First-principles data

Task: estimate the r2SCAN+rVV10 result for BiScAl2O6 (I-42m).
Answer: unit cell volume (Z = 2) 199.6 Å³ and volume per atom 9.978 Å³

Task: estimate the r2SCAN+rVV10 result for Sc₃NiC₄ (Immm, No. 71).
Answer: unit cell volume (Z = 2) 176.5 Å³

Q: What does rMS-RPBEl give for Cs₂N₃I (P4/mbm, No. 127)?
A: The unit cell volume (12 atoms) is 431.7 Å³.

Q: What does r2SCAN give for Zn3TeO6 (C2/c)?
A: The unit cell volume is 459.6 Å³, the number of atoms in the cell is 40 and the volume per atom is 11.49 Å³.

Q: What does r2SCAN give for Ti₃GeO (Cmcm, No. 63)?
A: The unit cell volume (20 atoms) is 267.5 Å³ and the volume per atom is 13.37 Å³.

Q: What does PBE give for Cd2STe (P3m1)?
A: The unit cell volume is 123.9 Å³, the number of formula units Z is 1 and the volume per atom is 30.97 Å³.

Task: estimate the HISS result for Ba₄AlGaTe₈ (Pm, No. 6).
Answer: unit cell volume 517.6 Å³ and number of formula units Z 1

Task: estimate the vdW-DF-cx result for BeGe₃N₃F₅ (P3̄1m, No. 162).
Answer: unit cell volume 657.6 Å³ and number of formula units Z 4

Q: What does PET-OMat-S (machine-learned potential) give for NiAs-type chromium monoantimonide?
A: The unit cell volume (4 atoms) is 82.05 Å³.

Q: What does PBEsol give for MnCo₂ (Fd3̄m, No. 227)?
A: The unit cell volume is 279.1 Å³, the number of atoms in the cell is 24 and the volume per atom is 11.63 Å³.

Task: estimate the HSE03 result for PbGe (Cm).
Answer: unit cell volume 477.8 Å³ and number of formula units Z 8

Task: estimate the r2SCAN+rVV10 result for LaRu₂Ga₂B (P4/mmm, No. 123).
Answer: unit cell volume 98.22 Å³ and number of formula units Z 1